| Compound | Space group | Theory | Result |
|---|---|---|---|
| Ca7YPd8 | Pm-3m, #221 | r2SCAN, harmonic, at constant volume | harmonic heat capacity at 298 K by r2SCAN 386 J/(mol K) |
| NdCo2P2 | I4/mmm, #139 | r²SCAN | energy above hull 0.0 meV/atom; states at Fermi level 0.37 per eV per atom; unenhanced Sommerfeld coefficient 4.40 mJ/(mol K²); density 7.26 g/cm³; net moment without 4f moments 1.74 μB per formula unit |